{"formula": "orthorhombic NiGaAlO4", "sg": "Imma, No. 74", "xc": "r2SCAN+U", "net magnetization [μB per atom]": 0.00}